Simulation summary

Within r2SCAN+rVV10, wurtzite gallium nitride (#186) is found to have a unit cell volume of 45.20 Å³ and a number of atoms in the cell of 4. Ba3Se2O9 (#194) was studied in r²SCAN, where its cell volume V (Z = 2) equals 395.9 Å³ and its volume per atom equals 14.14 Å³.